When Na4TeO5 in P-1 is calculated with r²SCAN, the total (electronic + ionic) dielectric constant is 12.4. We ran r²SCAN on GaHfF7 (gallium hafnium fluoride) in Cmme and found that its ρ is 5.95 g/cm^3, its formation energy ΔEcp relative to the most competing phases is 29 meV per atom and its E_coh per atom is 5.23 eV per atom. We ran r²SCAN on CaLa3Bi3Te (calcium lanthanum bismuth telluride) in P4/mmm and found that its ρ is 6.96 g/cm^3, its formation energy ΔEcp relative to the most competing phases is 22 meV per atom, its E_coh per atom is 4.32 eV per atom and its density of states at the Fermi level is 0.022 per eV per atom. When Ge5SiN8 in R-3m is calculated with WC, the calculated minimum direct band gap is 2.121 eV.